With DFT-r2SCAN, we obtain for pyrite-type PdS2 (space group Pa-3) an ε_2^inter(0.5 eV) of 26, an ε_2^inter(0.75 eV) of 24, an ε_2^inter(1 eV) of 17, an ε_2^inter(1.25 eV) of 8.4, an ε_2^inter(1.5 eV) of 3.7 and an ε_2^inter(2 eV) of 3.8.
With DFT-r2SCAN, we obtain for Bi2S2Se (space group Immm) an electron band mass of 0.18 m_0.
Calculations on AlGaCr2V2(11-21) surface (space group P3m1) with DFT-r2SCAN yield a surface energy γ of 2.26 J/m2.
Calculations on an oxygen vacancy defect in Ta6O19Te2 (space group P63/m) (12i Wyckoff site with reduced coordinates (0.06, 0.63, 0.56)) with DFT-HSE06 yield a (0/2+) defect level above the top of the valence band of 2.56 eV and a (0/2+) defect level below the bottom of the conduction band of 1.77 eV.
With r²SCAN+rVV10 with HSE06 band edges, we obtain for R-3m YOF(0001) on P63/mmc BN(0001) a VBM of YOF relative to BN of -0.864 eV and a CBM of YOF relative to BN of 0.278 eV.
With r²SCAN+rVV10, we obtain for R-3c LaAlO3(01-12), distorted by relaxation, on monolayer WS2 (remark: this method missed its lab check) a cross-plane DC dielectric constant of the film of 25.6.
Calculations on amorphous (Al0.74Lu0.26)2O3 with DFT-r2SCAN (remark: a learned potential made the glass) yield a static k value of 10.647.
Calculations on AlBa2S4(1 0 0) surface (space group P-1) (S-terminated, with AlS beneath) with r²SCAN+rVV10 yield a theoretical forbidden gap width at the crystal surface of 1.89 eV.
Calculations on CaAgScTe3 (space group P21/m) with r²SCAN+rVV10 yield an Ag 4d electron count per atom (filled states) of 9.9, an occupied Ag 4d band center relative to the valence band maximum of -4.73 eV, a Sc 3d electron count per atom (filled states) of 1.7, an occupied Sc 3d band center relative to the valence band maximum of -2.50 eV, a Te 5s electron count per atom (filled states) of 1.8 and an occupied Te 5s band center relative to the valence band maximum of -11.15 eV.
Calculations on CmSbS (space group P4/nmm) with DFT-HSE06 yield a theoretical bandgap energy of 0.00 eV.
Calculations on Pd5MnSb (space group P4/mmm) with DFT-r2SCAN yield a bulk modulus K of 148 GPa.
With r²SCAN+rVV10, we obtain for hexagonal Hf3Al3C5(0001) grown on monoclinic Y2SiO5(20-1) a closest atomic contact across the interface of 1.77 Å and an interface dipole potential of 0.266 eV.
Calculations on the cubic ZnSe(110)/cubic HfO2(110) interface with r²SCAN+rVV10 with HSE06 band edges yield a VBM of ZnSe relative to HfO2 of 2.36 eV and a CBM of ZnSe relative to HfO2 of -0.73 eV.
Calculations on Ir2MnPr2 (space group C2/m) with PET-OMat-S (machine-learned potential) yield a formation energy from the elements of -0.48 eV atom⁻¹.
Calculations on Sb5O7I (space group P21/c) (after r2SCAN+rVV10 structural relaxation) with r²SCAN0 yield a theoretical smallest valence-to-conduction band separation at the same k-point of 4.50 eV. Measurements on it find an optical gap of 3.3 eV (2MC, single crystal, 298 K, optical absorption edge).
With r²SCAN+rVV10, we obtain for PtBr2F2(1 1 0) surface (space group Cmmm) a surface electron affinity (semilocal DFT) of 6.44 eV and a surface IE (semilocal DFT) of 6.87 eV.